r2SCAN + SOC gives CoWB (Pnma, orthorhombic) (remark: The undoped crystal's own electrons and holes change the coefficient by 10 μV/K or more up to 10²¹ per cm³ at 300 K, up to 10²¹ at 600 K and up to 10²¹ at 900 K, and the second set's often at heavier doping and lower temperature too. Those values, of which some even have their sign reversed, hang on the overlap, and on giving electrons and holes the same relaxation time. r2SCAN can close a real gap. HSE06 gives these bands no gap) an undoped c-axis Seebeck coefficient at 300 K of 10 uV/K, an undoped c-axis Seebeck coefficient at 600 K of 10 uV/K and an undoped c-axis Seebeck coefficient at 900 K of 8 uV/K.

HSE06 + SOC predicts that Pt5InP (P4/mmm) has an intrinsic thermopower at 300 K of -1 uV/K, an intrinsic thermopower at 600 K of -2 uV/K and an intrinsic thermopower at 900 K of -3 uV/K.